First-principles data

- YCuTeS in P21/c, Mg on Y's site: HSE06 charge-state transition level (0/-1) referenced to the VBM 0.01 eV, charge-state transition level (0/-1) under the CBM 1.12 eV
- ScAlN2 in Pmc21, neutral Al vacancy, 32-atom cell: RS-DDH (remark: doubtful) calculated largest eigenvalue gap in the neighborhood of the Fermi level 1.607 eV